When MgTl2CdF6 in P4/mmm (at 3 GPa) is calculated with RS-DDH (remark: doubtful: the step to a band edge, which was taken from another method's bands, may not hold here), the theoretical band gap is 5.86 eV.

We ran r²SCAN on YZnAlGe2 in P3m1, trigonal and found that its minimum zinc–germanium bond distance d_min is 2.50 Å, its minimum aluminum–germanium bond distance d_min is 2.54 Å and its minimum yttrium–germanium bond distance d_min is 2.93 Å.

We ran r2SCAN+U on KCuO2 in P4/mbm, tetragonal and found that its lattice thermal conductivity along the a axis at 300 K from the Boltzmann transport equation with r2SCAN+U is 3.15 W m-1 K-1, its lattice thermal conductivity along the b axis at 300 K (BTE, r2SCAN+U) is 3.15 W m-1 K-1, its c-axis lattice thermal conductivity at 300 K from the Boltzmann transport equation with r2SCAN+U is 31.09 W m-1 K-1, its phonon thermal conductivity κph in the direction where it is highest, from the Boltzmann equation with r2SCAN+U at 300 K is 31.09 W m-1 K-1, its thermal-conductivity-weighted median phonon mean free path Λ50 at 300 K (Boltzmann transport, r2SCAN with Hubbard U) is 12.8 nm and its average κL at 300 K without isotope scattering (r2SCAN+U, phonon BTE) is 12.65 W m-1 K-1.

When O_i in Ag2W2O7 in P-1, triclinic is calculated with r2SCAN with HSE06 band edges, the (0/−) acceptor level above the valence band is 1.26 eV, the (0/−) acceptor level below the conduction band is 1.60 eV, the (−/2−) double acceptor level above the valence band is 1.81 eV and the (−/2−) double acceptor level below the conduction band is 1.05 eV.

When SrCaPd2Zn2 in P-3m1, trigonal is calculated with r²SCAN, the palladium 4d occupation number per atom is 9.7, the occupied Pd 4d band centre relative to EF is -2.97 eV, the zinc 3d occupation number per atom is 10 and the occupied Zn 3d band centre relative to EF is -7.42 eV.

When Pt2AuIn in P4/mmm, tetragonal is calculated with r²SCAN, the B0 is 191 GPa.

When TaNb5C4 in C2/m is calculated with r²SCAN, the theoretical band gap is 0.00 eV.

We ran rev-vdW-DF2 on a sheet of MgSnSi2O6 and found that its theoretical band gap is 3.40 eV.